DFT results

compound  symmetry  method  result
monoclinic Cs2CePr2Se6  C2/m, monoclinic  r²SCAN+rVV10 shifted to the HSE06 gap  n(589 nm, E ⊥ ab) 2.28; index of refraction along a at a wavelength of 589 nm 2.69; real part of the refractive index for E ∥ b at 589 nm 2.71
Ba2LaRuO6  R-3  r²SCAN shifted to the HSE06 gap  ordinary index n_o at 589 nm (E ⊥ c) 2.36; refractive index for 589 nm light polarised parallel to the c-axis 2.35
Ga3Am(BO3)4  C2  r²SCAN shifted to the HSE06 gap  refractive index at 589 nm in a direction 57° from the a axis 1.73; refractive index at 589 nm nearly normal to the ac plane 1.79; principal refractive index at 589 nm (axis inclined 33° to c) 1.79
BaCaZr8(PO4)12  P-1  r²SCAN shifted to the HSE06 gap  principal refractive index at 589 nm (axis inclined 38° to c) 1.68; refractive index (589 nm, nearly ⊥ bc plane) 1.68; refractive index at 589 nm in a direction 32° from the b axis 1.69
monoclinic Sr2CoRuO6  C2/m, monoclinic  r²SCAN+U shifted to the HSE06 gap  real part of the refractive index for E ∥ b at 589 nm 2.67; refractive index at 589 nm in a direction 3° from the a axis 2.69; n (λ = 589 nm, E nearly ⊥ ab) 3.52
trigonal RbScSnCl6  P312, trigonal  r²SCAN+rVV10 shifted to the HSE06 gap  ordinary index n_o at 589 nm (E ⊥ c) 1.90; refractive index for 589 nm light polarised parallel to the c-axis 1.79
monoclinic BaHo4Si5O17  P21/m, monoclinic  r²SCAN shifted to the HSE06 gap  real part of the refractive index for E ∥ b at 589 nm 1.71; refractive index for 589 nm light polarised parallel to the c-axis 1.73; refractive index at 589 nm normal to the bc plane 1.74
monoclinic HoErO2Se  P21/m, monoclinic  r²SCAN shifted to the HSE06 gap  refractive index at 589 nm normal to the bc plane 2.22; real part of the refractive index for E ∥ b at 589 nm 2.29; refractive index for 589 nm light polarised parallel to the c-axis 2.38